First-principles data

crystal  symmetry  method  result
MgKAs  P4/nmm, tetragonal  HSE  calculated least direct gap 1.98 eV
GaYCu2S4  I-4, tetragonal  HSE  electron effective mass 0.30 electron masses